Within DFT (r2SCAN), CaRuB in P-6m2 is found to have a λ at the reflectance dip of 420 nm and a minimum reflectance of the dip of 43 %.
GdAu in Pm-3m was studied in DFT (r2SCAN), where its λ at the reflectance dip equals 410 nm and its minimum reflectance of the dip equals 25 %.